{"compound": "Zr2CuSi", "space_group": "P4_2/nmc, no. 137", "method": "DFT-r2SCAN", "E_form [eV per atom]": -0.6}
{"compound": "In5GaP4Sb2", "space_group": "Cm, no. 8", "method": "MACE-MPA-0 (machine-learned potential)", "E_form [eV per atom]": -0.2}
{"compound": "Y2ScZrSb4", "space_group": "P2/m, no. 10", "method": "r²SCAN+rVV10", "E_form [eV per atom]": -1.2}
{"compound": "alpha-Sr2V2O7", "method": "DFT-r2SCAN", "E_form [eV per atom]": -3.0}
{"compound": "Ta2Ti2CN", "space_group": "P3m1", "method": "PET-OMAD-S (machine-learned potential)", "E_form [eV per atom]": -1.0}
{"compound": "Bi2Cu2InO4Te2", "space_group": "I4/mmm", "method": "r²SCAN+rVV10", "E_form [eV per atom]": -1.0}
{"compound": "In2Ga2S3Se", "space_group": "R3m", "method": "BEEF-vdW", "E_form [eV per atom]": -0.6}
{"compound": "zircon-type GdVO4", "method": "LAK", "E_form [eV per atom]": -3.3}
{"compound": "Rh2PtAl", "space_group": "P4/mmm, no. 123", "method": "DFT (LDA)", "remark": "doubtful: it includes the strain energy of another functional's geometry", "E_form [eV per atom]": -0.5}
{"compound": "Sr2ScWO6", "space_group": "R-3, no. 148", "method": "r²SCAN+U", "E_form [eV per atom]": -3.2}
{"compound": "BaICl", "space_group": "Pnma", "method": "r²SCAN+rVV10", "E_form [eV per atom]": -2.5}
{"compound": "TaFe3Ni2", "space_group": "Fmm2, no. 42", "method": "SevenNet-l3i5 (machine-learned potential)", "remark": "doubtful: it relaxed to a cell whose proportions differ from the given one's by over 8%", "E_form [eV per atom]": -0.1}
{"compound": "Rb3Cr3Se5S", "space_group": "Cm, no. 8", "method": "MACE-MPA-0 (machine-learned potential)", "E_form [eV per atom]": -0.8}
{"compound": "Ag5Si2Te7", "space_group": "C2", "method": "r²SCAN+rVV10", "E_form [eV per atom]": -0.1}
{"compound": "C6H12K2MnN8O16", "space_group": "P-1", "method": "r²SCAN+U+rVV10", "E_form [eV per atom]": -0.7}
{"compound": "ordered Ga0.25Al0.75P", "space_group": "P-43m, no. 215", "method": "DFT-r2SCAN", "E_form [eV per atom]": -0.7}
{"compound": "BaMg5Bi4", "space_group": "P-3m1, no. 164", "method": "DFT-r2SCAN", "E_form [eV per atom]": -0.6}
{"compound": "ScNbBi", "space_group": "I4/mmm, no. 139", "method": "optPBE-vdW", "E_form [eV per atom]": -0.3}
{"compound": "PbBAsS4", "space_group": "P2_1, no. 4", "method": "r²SCAN+rVV10", "E_form [eV per atom]": -0.4}
{"compound": "C16H38N4O4", "space_group": "P-1", "method": "r²SCAN+rVV10", "E_form [eV per atom]": -0.3}
{"compound": "Na9Ir8O24", "space_group": "R-3, no. 148", "method": "DFT-r2SCAN", "E_form [eV per atom]": -1.2}
{"compound": "Li4BaZn3F12", "space_group": "R32, no. 155", "method": "DFT-r2SCAN", "E_form [eV per atom]": -3.0}
{"compound": "La6IrCl11", "space_group": "C2/m", "method": "r²SCAN+rVV10", "E_form [eV per atom]": -2.5}
{"compound": "Cs2CoSe2", "space_group": "Ibam, no. 72", "method": "r²SCAN+rVV10", "E_form [eV per atom]": -1.0}